At the HSE level, ZrSiC2 (space group P63mc) (-2.25% biaxial strain in the (0001) plane) shows a theoretical smallest direct gap of 1.503 eV, an energy relative to the unstrained cell of 15.25 meV/atom and a mean in-plane stress, positive in tension of -8.419 GPa.